{"compound": "(041) Ba5In2Sb6 surface", "space_group": "Pbam, orthorhombic", "method": "r²SCAN", "remark": "on (041), N next to Ba, H to Sb", "r2SCAN final-state (FS) energy of NH3 split into neighbouring adsorbates [eV]": -0.30}
{"compound": "Sr2Ca3C3P2", "space_group": "Pnma", "system": "(010) surface", "method": "r²SCAN", "remark": "on (010), N next to Ca and Sr, H to P", "r2SCAN final-state (FS) energy of NH3 split into neighbouring adsorbates [eV]": -1.14}